First-principles data

We ran r2SCAN+U on triclinic Li2Mn5O16P4 (P-1) and found that its magnetic moment is 5.00 μB/formula unit. We ran HSE12 on monoclinic CrI3Rb (C2/m) (remark: another spin order may be lower) and found that its total magnetic moment per formula unit is 4.0 μB.